Simulation summary

AlIrY2 in P21/m was studied in r²SCAN, where its ΔHf equals -0.7 eV per atom. Within r2SCAN+U+rVV10, Ni(NH3)2C2O4 in C2/c is found to have a ΔHf of -0.8 eV per atom. GaVNi2 in Fm-3m was studied in LAK, where its ΔHf equals -0.2 eV per atom. Within r²SCAN, Y5Si3 in I4/mcm is found to have a ΔHf of -0.7 eV per atom. Cu5Ir3Ti8 in P4mm was studied in SevenNet-0 (machine-learned potential), where its ΔHf equals -0.4 eV per atom. Na4Dy3ScTe8 in R-3m was studied in r2SCAN+rVV10, where its ΔHf equals -1.5 eV per atom. ZrHfSe3 in R-3 was studied in r²SCAN, where its ΔHf equals -1.5 eV per atom. Within r²SCAN, GaLaO3 in P21/m is found to have a ΔHf of -2.9 eV per atom. Within rev-vdW-DF2, Ti2ZrSe6 in C2/m is found to have a ΔHf of -1.2 eV per atom. Within r²SCAN, Al2Pt4PdY in I4/mmm is found to have a ΔHf of -1.1 eV per atom. Within GGA-PBEsol, Zn3Cd2S4Se in R3m is found to have a ΔHf of -0.7 eV per atom. Within r²SCAN, V3SiC in Cmcm is found to have a ΔHf of -0.6 eV per atom. Within r2SCAN+U, Tm2CuS2O14Te2 in P-1 is found to have a ΔHf of -2.1 eV per atom. Within DFT-LDA, TiCu2Ag in I-4m2 is found to have a ΔHf of 0.0 eV per atom. Sr2Zn3Al4Si in P-4m2 was studied in r²SCAN, where its ΔHf equals -0.3 eV per atom. Experiment gives FeF2 (P42/mnm) a formation enthalpy of -705.8 kJ/mol (rutile type, 298 K). rutile-type FeF2 was studied in PBE+D3 (remark: D3 may have made this false), where its ΔHf equals -1.9 eV per atom.